Calculated properties

At the DFT-r2SCAN level, Ti3PtC in Imma shows an elastic constant (C11) of 346 GPa, an elastic constant (C12) of 86.7 GPa, an elastic constant (C13) of 139 GPa, an elastic constant (C22) of 359 GPa, an elastic constant (C23) of 118 GPa and an elastic constant (C33) of 352 GPa.

At the r2SCAN+rVV10 level, La3SnS2 in Immm shows an elastic constant (C11) of 121 GPa, an elastic constant (C12) of 20.6 GPa, an elastic constant (C13) of 69.2 GPa, an elastic constant (C22) of 158 GPa, an elastic constant (C23) of 17.6 GPa and an elastic constant (C33) of 117 GPa.

According to DFT-r2SCAN, Ti4NbIr3 in Pmmm has an elastic constant (C11) of 248 GPa, an elastic constant (C12) of 183 GPa, an elastic constant (C13) of 165 GPa, an elastic constant (C22) of 327 GPa, an elastic constant (C23) of 165 GPa and an elastic constant (C33) of 320 GPa.

According to DFT-r2SCAN, Zn3SeS2 in Cc has an elastic constant (C11) of 128 GPa, an elastic constant (C12) of 51.5 GPa, an elastic constant (C13) of 42.4 GPa, an elastic constant (C22) of 128 GPa, an elastic constant (C23) of 42.6 GPa and an elastic constant (C33) of 136 GPa.